Simulation summary

| Formula | Symmetry | System | Method | Remark | Highest Γ-point phonon frequency [cm-1] |
|---|---|---|---|---|---|
| TaIr3Al2 intermetallic | P63/mmc, hexagonal | - | PET-OMAD-S (machine-learned potential) | without LO-TO splitting | 380 |
| Ca4P2BrCl | I-4, tetragonal | - | MACE-MPA-0 (machine-learned potential) | without LO-TO splitting | 283 |
| Pb2SnSTe2 | P3m1, trigonal | -0.8% equibiaxial strain in (0001) | r2SCAN meta-GGA | without LO-TO splitting | 181 |
| CsTiF4 (cesium titanium fluoride) | P4/nmm, tetragonal | - | r2SCAN+U | without LO-TO splitting | 585 |
| BaCu(TeO3)2 | C2/c, monoclinic | - | r2SCAN meta-GGA | without LO-TO splitting | 789 |
| hR24-tungsten triboride | - | - | r2SCAN meta-GGA | without LO-TO splitting | 976 |
| Ca4Bi2S (calcium bismuth sulfide) | I4/mmm, tetragonal | - | r2SCAN+rVV10 | has imaginary modes; without LO-TO splitting | 422 |
| BaNi2Cd intermetallic | R-3m, rhombohedral | using the BaRh2Cd cell parameters | r2SCAN meta-GGA | without LO-TO splitting | 166 |